crystal & symmetry & theory & result & measured \\
\hline
Zn2SiO4 & I-42m & DFT-r2SCAN & ε$_s$ 6.5 & Zn2SiO4 (willemite, R-3): static permittivity 6.6 (ceramic, microwave frequency) \\
tetragonal PuSbTe & P4/nmm, #129 & r²SCAN+rVV10 & mass per unit volume 9.52 g/cm^3 & - \\